According to PET-MAD-S 1.6 (machine-learned potential), ordered V2Al0.5In0.5C in #187 (1/1 SL) has an E_f of -0.52 eV/atom.
At the r2SCAN level, RuMo2S4 in P-1 shows an E_f of -0.83 eV/atom.
At the r2SCAN+rVV10 level, Na3PdBr6 in #148 shows an E_f of -1.15 eV/atom.
At the PBEsol level, Cd4SSeTe2 in P3m1 shows an E_f of -0.46 eV/atom.
At the HSE06 level, SrAu2AgAl2 in #164 (remark: doubtful: it includes the strain energy of another functional's geometry) shows an E_f of -0.52 eV/atom.
According to r2SCAN+rVV10, PdAsSe4 in #10 has an E_f of -0.16 eV/atom.
According to r2SCAN+D4, Zn6Te5O in #6 (remark: doubtful: it includes the strain energy of another functional's geometry) has an E_f of -0.58 eV/atom.
At the r2SCAN level, Sn3GeSi6 in R3m shows an E_f of 0.15 eV/atom.
At the PBEsol level, Fe4IrGa5 in #123 shows an E_f of -0.20 eV/atom.
At the r2SCAN level, Ca2Cu4GeAs3 in #115 shows an E_f of -0.56 eV/atom.
At the PET-OMAD-S (machine-learned potential) level, PbN3Br in #11 shows an E_f of -0.09 eV/atom.
According to RPA@PBEsol, ScRuCoIn in #216 (remark: doubtful: it includes the strain energy of another functional's geometry) has an E_f of -0.27 eV/atom.
According to PBEsol, CeRuAsO in #129 has an E_f of -1.87 eV/atom.
At the r2SCAN level, LaAcCuO4 in I4mm shows an E_f of -2.83 eV/atom.
At the r2SCAN level, PbCuSF in #129 shows an E_f of -1.20 eV/atom.
According to BEEF-vdW, TaVAl6 in #65 (remark: doubtful: it includes the strain energy of another functional's geometry) has an E_f of -0.31 eV/atom.